Simulation summary

compound & space group & method & remark & total spin moment [μB per formula unit] \\
\hline
Ba$_3$MnNb$_2$O$_9$ & P$\bar{3}$m1 & r²SCAN & other calculations of this phase find no net moment & 5.00 \\
Sr$_2$TeF$_2$ & I4/mmm & HSE06 & - & 0.00 \\
ThNi & Pnma & GGA-PBE & - & 0.00 \\
Fe$_2$TiO$_4$ & Imma & PBE+U & - & 0.00 \\
Mg2ScAlO5 & Cmcm & r²SCAN & - & 0.00 \\
Rb$_3$FeO$_4$ & I$\bar{4}$2m & GGA-PBE & - & 0.00 \\
MnCu$_3$Ni$_2$O$_6$ & P$\bar{3}$m1 & r²SCAN & another spin order may be lower & 6.0 \\
TaO$_2$F & P6/mmm & r²SCAN & - & 0.00 \\
KSn$_2$Br$_5$ & I4/mcm & r²SCAN & - & 0.00 \\
HfTiAu$_2$ & C2/m & HISS & another spin order may be lower & 1.64 \\
LiB$_3$O$_5$ & Pna2$_1$ & r²SCAN & - & 0.00 \\
V$_2$WPd & Cmmm & r²SCAN & - & 0.00 \\